DFT results

Task: estimate the r2SCAN+rVV10 result for the cubic CdF2(111)/tetragonal Na3PaF8(112) interface.
Answer: separation work 0.888 J m-2, minimum distance across the interface d_min 2.23 Å and interface dipole barrier -0.443 eV

Q: What does r2SCAN + SOC give for kappa-Co3AlC in Pm-3m?
A: The m_L(Co) with spins along the a direction is 0.014 Bohr magnetons.